iron zinc silicide (Fe5Zn2Si) [Cmmm, No. 65]; DFT-PBEsol (remark: not the ground state); density: 8.003 g/cm³; mean distance to the nearest neighbour: 2.468 Å; lattice constant a: 4.953 Å; lattice constant b: 14.81 Å; lattice constant c: 4.956 Å; mean distance from the Zn site to its 14 nearest neighbours: 2.693 Å
intermetallic YBi3 [Pmm2, No. 25]; r²SCAN+rVV10; density: 9.06 g/cm³
AsCuGeTe [C2/m, No. 12]; DFT-r2SCAN; density: 5.73 g/cm³; energy above competing phases: 60 meV/atom; cohesive energy: 3.27 eV/atom; states at Fermi level: 0.27 per eV per atom
HfNi3 [Pm-3m], no spin; DFT-r2SCAN; density: 11.67 g/cm³; cohesive energy: 5.55 eV/atom; states at Fermi level: 0.147 per eV per atom
intermetallic BaLa2Zn [P4/mmm, No. 123]; DFT-r2SCAN; density: 5.24 g/cm³
indium titanium nitride (In2Ti8N9) [R-3m, No. 166]; DFT-r2SCAN; density: 5.84 g/cm³; energy above competing phases: 46 meV/atom; cohesive energy: 6.12 eV/atom; states at Fermi level: 0.34 per eV per atom
NaInGeSe4 [I-4]; r²SCAN+rVV10; density: 4.54 g/cm³; energy above competing phases: 14 meV/atom; cohesive energy: 3.36 eV/atom
intermetallic FeRh3Bi12 [R-3, No. 148]; r²SCAN+rVV10; density: 10.65 g/cm³; energy above competing phases: 73 meV/atom; cohesive energy: 3.37 eV/atom; states at Fermi level: 0.16 per eV per atom